r2SCAN+rVV10 gives La2PdSb2 (P63mc) a states at the Fermi level of 0.11 per eV per atom.

r2SCAN+D3(BJ)-ATM gives trigonal K$_{2}$NaTa$_{3}$O$_{9}$ (P$\bar{3}$m1) a calculated band gap of 2.7 eV.

r²SCAN gives chalcopyrite MgGeP$_{2}$ a formation energy of -0.4 eV per atom.

r2SCAN + SOC gives triclinic FrSbO(OH)$_{4}$ (P$\bar{1}$) a r2SCAN gap with the coupling of 4.11 eV.

r2SCAN+rVV10 predicts that orthorhombic FrGdCdTe$_{3}$ (Cmcm) has an electron mass (along c) of 22 m_e and an electron mass (along a) of 39 m_e.

DFT-LDA predicts that a two-dimensional (2D) nanosheet of triclinic BaRh$_{2}$F$_{12}$ (P$\bar{1}$) (1L nanosheet) has a cleavage energy of 0.5 J/m².

r²SCAN predicts that monoclinic ScSe$_{2}$ (C2/m) has an elastic constant (C46) of 4.1 GPa.

r²SCAN gives orthorhombic SrCu$_{5}$P$_{2}$ (Immm) a product of λ and the phonons' mean square energy in r2SCAN, with any correction for spin-orbit coupling of 154 meV² and a logarithmic mean energy of the phonons that couple of 15.3 meV.